DFT results

r2SCAN predicts that Sr₂TiOsO₆ (Fm3̄m) has a Poisson's ratio (Hill average) of 0.288, a longitudinal speed of sound in a polycrystal of 6.872 km/s, a transverse speed of sound in a polycrystal of 3.749 km/s and an elastic Debye temperature of 542.8 K.

rev-vdW-DF2 gives Ga2Se2S (R3m) a Poisson's ratio (Hill average) of 0.290.

HSE06 gives Mo₃Mg (Pm3̄n) (in the unit cell of Mo₃Zn) a Poisson's ratio (Hill average) of 0.340, a longitudinal speed of sound in a polycrystal of 6.530 km/s, a transverse speed of sound in a polycrystal of 3.217 km/s and an elastic Debye temperature of 437.7 K.

r2SCAN predicts that TaRuCu₄ (F4̄3m) has a Poisson's ratio (Hill average) of 0.336, a longitudinal speed of sound in a polycrystal of 5.291 km/s, a transverse speed of sound in a polycrystal of 2.629 km/s and an elastic Debye temperature of 378.1 K.

PBEsol gives La₂GaSn (Amm2) a Poisson's ratio (Hill average) of 0.290, a longitudinal speed of sound in a polycrystal of 3.755 km/s, a transverse speed of sound in a polycrystal of 2.043 km/s and an elastic Debye temperature of 220.8 K.

AM05 predicts that MgGa₂Se₄ (Fd3̄m) has a Poisson's ratio (Hill average) of 0.347.

PBEsol predicts that TiTaWAl (F4̄3m) has a Poisson's ratio (Hill average) of 0.354, a longitudinal speed of sound in a polycrystal of 4.902 km/s, a transverse speed of sound in a polycrystal of 2.327 km/s and an elastic Debye temperature of 308.9 K.